Computed values

Cu₂HgO₂ (P4₃2₁2, no. 96)
functional: r²SCAN
ΔHf: -0.4 eV/atom

GaAs
functional: r2SCANh
ΔHf: -0.5 eV/atom
measured: formation enthalpy -17 kcal/mol (298 K)

La6RhZn2 (P-62m)
functional: r²SCAN
ΔHf: -0.3 eV/atom

MoAu2 (Immm)
functional: r2SCAN-L
ΔHf: 0.4 eV/atom

312 MAX phase Ti₃C₂Ge
functional: HSE06
remark: doubtful: it includes the strain energy of another functional's geometry
ΔHf: -1.0 eV/atom

Li5MnN4 (Pmmn)
functional: r²SCAN
ΔHf: -0.6 eV/atom

MnIr₂O₅ (P4₂/mnm, no. 136)
functional: r2SCAN+U
ΔHf: -1.1 eV/atom

YZrSbO₆ (P3̄1c, no. 163)
functional: r²SCAN
ΔHf: -3.0 eV/atom

La₃HgO (Imma, no. 74)
functional: r²SCAN
ΔHf: -1.5 eV/atom

Hf₃IrAu₂Al₃ (P6̄2m, no. 189)
functional: r²SCAN
ΔHf: -0.8 eV/atom

Ti₇Sn₄ (R3̄m, no. 166)
functional: r2SCAN+D3(BJ)-ATM
ΔHf: -0.4 eV/atom

Cd3SSeTe (Cc)
functional: PBEsol
ΔHf: -0.5 eV/atom

ZrRhPtPd (Pmmm, no. 47)
functional: r²SCAN
ΔHf: -0.9 eV/atom

Ta₃NbW₂Zn₂ (I4mm, no. 107)
functional: PET-OMat-S (machine-learned potential)
ΔHf: 0.0 eV/atom

Tl₄GeBr₆ (P4/mnc, no. 128)
functional: r2SCAN+rVV10
ΔHf: -0.9 eV/atom

Eu₂VF₈ (P1̄, no. 2)
functional: r2SCAN+U
ΔHf: -3.9 eV/atom

LaAlPb (I4₁md, no. 109)
functional: vdW-DF2
remark: doubtful: it includes the strain energy of another functional's geometry
ΔHf: -0.2 eV/atom

Ti₃SiGe₅ (C2, no. 5)
functional: r2SCAN-L
remark: doubtful: it includes the strain energy of another functional's geometry
ΔHf: -0.3 eV/atom

rock-salt GaP (Fm-3m)
functional: WC
ΔHf: -0.1 eV/atom
measured: GaP (sphalerite, F-43m): formation enthalpy -24.9 kcal/mol (298 K, from cell with black phosphorus, emf)

K2CdI2F2 (I4/mmm)
functional: r2SCAN+rVV10
ΔHf: -2.0 eV/atom

Rh2CoNiAl4 (P4/mmm)
functional: RPA@r2SCAN
ΔHf: -0.8 eV/atom

C₁₄H₁₄F₆N₂O₆S₂ (P1̄, no. 2)
functional: r2SCAN+rVV10
ΔHf: -0.7 eV/atom

LaBi₃O₆ (Cmcm, no. 63)
functional: r2SCAN+rVV10
ΔHf: -2.0 eV/atom

PbSbTe₃ (P2₁/m, no. 11)
functional: LDA
ΔHf: -0.1 eV/atom

BaRh₂O₆ (P3̄1m, no. 162)
functional: LDA
ΔHf: -1.6 eV/atom

CsAgHgSe₂ (I4̄m2, no. 119)
functional: PBEsol+D3(BJ)
ΔHf: -0.5 eV/atom

Li2CdCrCl6 (P1)
functional: r2SCAN+U
ΔHf: -1.6 eV/atom

GeSiF6 (Fmmm)
functional: r2SCAN+rVV10
ΔHf: -2.8 eV/atom

Cr2VO6 (P42/mnm)
functional: r2SCAN+U
ΔHf: -2.2 eV/atom

HgZn2SSe2 (Cm)
functional: r2SCAN+D3(BJ)-ATM
ΔHf: -0.7 eV/atom

Fe10SiGe (C2/m)
functional: LDA
remark: doubtful: it includes the strain energy of another functional's geometry
ΔHf: -0.2 eV/atom

C14H10As4 (P-1)
functional: r2SCAN+D4
remark: doubtful: it includes the strain energy of another functional's geometry
ΔHf: 0.1 eV/atom